Crystal; Symmetry; Case; Theory; Remark; Result
intermetallic BaAg2Al5; Immm; -; r2SCAN meta-GGA; -; "energy above hull 20 meV/atom; cohesive energy 3.42 eV/atom; states at Fermi level 0.30 per eV per atom; unenhanced Sommerfeld coefficient 5.68 mJ/(mol K²); density 4.89 g/cm³"
Ni5GeAs; P4/mmm; -; r2SCAN meta-GGA; -; "energy above hull 11 meV/atom; cohesive energy 4.52 eV/atom; states at Fermi level 0.60 per eV per atom; unenhanced Sommerfeld coefficient 9.80 mJ/(mol K²); density 8.78 g/cm³"
nickel tin arsenide (Ni8SnAs2); P-1; -; PBEsol+DMFT; -; electronic heat capacity coefficient γ 21.01 mJ/(mol K²)
Ge(SO4)2; C2/c; -; r2SCAN+rVV10; -; "vibrational entropy (50 K) 18 J/(mol K); vibrational entropy (100 K) 50 J/(mol K); vibrational entropy (200 K) 116 J/(mol K); vibrational entropy (298 K) 175 J/(mol K); vibrational entropy (600 K) 317 J/(mol K); vibrational entropy (1000 K) 442 J/(mol K)"
gadolinium scandium bromide (GdScBr6); C2; -; r2SCAN+rVV10; -; "isochoric heat capacity (50 K) 96.8 J/(mol K); isochoric heat capacity (100 K) 152.8 J/(mol K); isochoric heat capacity (200 K) 184.8 J/(mol K); isochoric heat capacity (298 K) 192.8 J/(mol K); isochoric heat capacity (600 K) 197.6 J/(mol K); isochoric heat capacity (1000 K) 199.2 J/(mol K)"
ruthenium nickel phosphide (RuNiP); P-62m; -; PBEsol+DMFT; -; electronic heat capacity coefficient γ 7.047 mJ/(mol K²)
scandium titanium nitride (Sc2TiN3); P-3m1; -; r2SCAN, harmonic; -; "ratio of the lowest phonon gap's upper edge to its lower (1 if there is no gap) by r2SCAN 1; zero-point energy by r2SCAN 73.0 meV per atom; vibrational entropy at 298 K by r2SCAN 87.0 J/(mol K)"
intermetallic Zr2CoPt9; P4/mmm; -; r2SCAN meta-GGA; -; "energy above hull 7 meV/atom; cohesive energy 6.39 eV/atom; states at Fermi level 0.59 per eV per atom; unenhanced Sommerfeld coefficient 16.7 mJ/(mol K²); density 17.59 g/cm³; formation energy with spin-orbit coupling -0.756 eV/atom"
barium gallium silicide (BaGa2Si2); Cmcm; -; r2SCAN meta-GGA; -; "energy above hull 10 meV/atom; cohesive energy 3.79 eV/atom; states at Fermi level 0.14 per eV per atom; unenhanced Sommerfeld coefficient 1.70 mJ/(mol K²); density 4.82 g/cm³"
ruthenium zinc silicide (Ru3ZnSi2); P4/mmm; -; r2SCAN meta-GGA; -; "energy above hull 2 meV/atom; cohesive energy 5.45 eV/atom; states at Fermi level 0.66 per eV per atom; unenhanced Sommerfeld coefficient 9.42 mJ/(mol K²); density 9.26 g/cm³"
NiAgCu2; I4/mmm; (100) surface, 9.3 Å film; PBEsol+DMFT; -; electronic heat capacity coefficient γ 12.152 mJ/(mol K²)
Mg2Co10As3P; C2; -; PBEsol+DMFT; -; electronic heat capacity coefficient γ 103.07 mJ/(mol K²)
intermetallic Mg3Ag; P63cm; -; r2SCAN meta-GGA; -; "energy above hull 5 meV/atom; cohesive energy 2.13 eV/atom; states at Fermi level 0.30 per eV per atom; unenhanced Sommerfeld coefficient 2.88 mJ/(mol K²); density 3.64 g/cm³"
intermetallic CaLa2Ni6Pt3; R-3m; -; r2SCAN meta-GGA; -; "energy above hull 120 meV/atom; cohesive energy 5.06 eV/atom; states at Fermi level 0.53 per eV per atom; unenhanced Sommerfeld coefficient 14.9 mJ/(mol K²); density 10.7 g/cm³; formation energy with spin-orbit coupling -0.480 eV/atom"
Ta5Fe; Cmmm; -; PBEsol+DMFT; -; electronic heat capacity coefficient γ 14.202 mJ/(mol K²)
W-B-Ta amorphous alloy (40 at.% B and 5 at.% Ta, balance W); -; -; r2SCAN meta-GGA; a learned potential made the glass; "vibrational entropy at 300 K 3.04 k_B per atom; zero-point energy 57.8 meV/atom"
intermetallic Sc2TaCo9; R-3m; -; r2SCAN meta-GGA; -; "energy above hull 87 meV/atom; cohesive energy 4.96 eV/atom; states at Fermi level 1.10 per eV per atom; unenhanced Sommerfeld coefficient 31.2 mJ/(mol K²); density 8.62 g/cm³; formation energy with spin-orbit coupling -0.086 eV/atom"
Sr4LaO(BO3)3; Cm; -; r2SCAN meta-GGA; -; "vibrational entropy (50 K) 38 J/(mol K); vibrational entropy (100 K) 119 J/(mol K); vibrational entropy (200 K) 270 J/(mol K); vibrational entropy (298 K) 387 J/(mol K); vibrational entropy (600 K) 639 J/(mol K); vibrational entropy (1000 K) 850 J/(mol K)"
amorphous indium tin silicon oxide (In0.36Sn0.34Si0.3O1.82); -; -; r2SCAN+rVV10; a learned potential made the glass; "vibrational entropy at 300 K 2.27 k_B per atom; zero-point energy 77.2 meV/atom"
cubic Laves phase YAl2; -; -; r2SCAN, quasi-harmonic to first order, at constant pressure, with the electrons' part, if any; -; heat capacity at constant pressure at 300 K by r2SCAN 70.2 J/(mol K)
calcium palladium germanide (Ca3Pd3Ge); Cmcm; -; r2SCAN meta-GGA; -; "energy above hull 55 meV/atom; cohesive energy 3.93 eV/atom; states at Fermi level 0.57 per eV per atom; unenhanced Sommerfeld coefficient 9.38 mJ/(mol K²); density 5.50 g/cm³"
intermetallic ScPdGa; Pnma; -; r2SCAN meta-GGA; -; "vibrational entropy (50 K) 12.6 J/(mol K); vibrational entropy (100 K) 38.4 J/(mol K); vibrational entropy (200 K) 80.1 J/(mol K); vibrational entropy (298 K) 107.7 J/(mol K); vibrational entropy (600 K) 158.7 J/(mol K); vibrational entropy (1000 K) 196.5 J/(mol K)"
Sc4AuSiN; Cmcm; -; r2SCAN meta-GGA; -; "energy above hull 97 meV/atom; cohesive energy 5.25 eV/atom; states at Fermi level 0.43 per eV per atom; unenhanced Sommerfeld coefficient 7.14 mJ/(mol K²); density 5.42 g/cm³; formation energy with spin-orbit coupling -1.125 eV/atom"
Cu3BS4; I-42m; -; r2SCAN meta-GGA; -; "energy above hull 0.0 meV/atom; cohesive energy 4.11 eV/atom; states at Fermi level 0.59 per eV per atom; unenhanced Sommerfeld coefficient 11.12 mJ/(mol K²); density 4.37 g/cm³"